First-principles data

[r2SCAN] Gd₂WO₆ [C2/c, #15]: magnetic moment = 0.00 μB per atom
[r2SCAN+rVV10] TlAc₂US₆ [R3, #146]: magnetic moment = 0.00 μB per atom
[r2SCAN+rVV10] K2Cu5Te5 [Cmcm]: magnetic moment = 0.00 μB per atom
[r2SCAN] CoRuRh2Ir4 [P2/m]: magnetic moment = 0.00 μB per atom
[r2SCAN+rVV10] Y₂BiTe₄ [Imma, #74]: magnetic moment = 0.00 μB per atom
[optB86b-vdW] L12 CoPt₃, (111) slab, 8.8 Å film: magnetic moment = 0.70 μB per atom
[r2SCAN] FeCoAlSi [Pmmm]: magnetic moment = 0.04 μB per atom
[r2SCAN+rVV10] TaNb₂WSe₈ [Imm2, #44]: magnetic moment = 0.00 μB per atom